Calculated properties

At the PBE+D3(BJ) level, tin dioxide in P63mc, no. 186 shows a cell volume of 79.63 Å³, a number of formula units Z of 2 and a volume per atom of 13.27 Å³.

At the rev-vdW-DF2 level, Ta2NbPt in Fm-3m shows a cell volume (Z = 4) of 272.7 Å³.

At the PBE level, Li3BiO4 in P2/c, no. 13 shows a cell volume (Z = 2) of 170.2 Å³ and a volume per atom of 10.64 Å³.

At the r2SCAN+D3(BJ) level, Sn3Se4Te2 in P3m1 shows a cell volume (9 atoms) of 254.8 Å³.

At the LDA level, Sc2SeTe2 in R-3m shows a cell volume (hexagonal axes, Z = 3) of 380.5 Å³.

According to r2SCAN+rVV10, Ba2PdO3 in Immm, no. 71 has a cell volume (Z = 2) of 207.0 Å³ and a volume per atom of 17.25 Å³.

According to r2SCAN+rVV10, ZrCoBi in F-43m, no. 216 has a cell volume (12 atoms) of 234.0 Å³.

At the PBEsol level, Pb4P5N3 in R3 shows a cell volume (hexagonal axes, Z = 3) of 743.2 Å³.

At the SevenNet-l3i5 (machine-learned potential) level, wurtzite beryllium oxide in P63mc, no. 186 shows a cell volume (Z = 2) of 27.94 Å³.

According to r2SCAN+rVV10, Mg7HgTa4O18 in P3, no. 143 has a cell volume of 331.8 Å³ and a number of formula units Z of 1.

According to PBEsol, A15 Mo3Ge in Pm-3n has a cell volume (Z = 2) of 118.4 Å³ and a volume per atom of 14.80 Å³.

At the HSE06 level, MgHgGe2P4 in I-4, no. 82 shows a cell volume of 353.4 Å³ and a number of formula units Z of 2.

According to PBEsol, Ni2In-type magnesium stannide has a cell volume of 134.5 Å³, a number of formula units Z of 2 and a volume per atom of 22.42 Å³.

At the PET-MAD-S 1.6+D3(BJ) (machine-learned potential) level, CaBi2O6 in P-31m, no. 162 shows a cell volume of 131.1 Å³ and a number of atoms in the cell of 9.

According to r²SCAN, Na2NbSbO6 in R-3, no. 148 has a cell volume (hexagonal axes) of 772.2 Å³, a number of atoms in the cell of 60 and a volume per atom of 12.87 Å³.

According to r2SCAN+rVV10, Ba2MnCd3Sb4 in P3m1, no. 156 has a cell volume of 316.1 Å³ and a number of formula units Z of 1.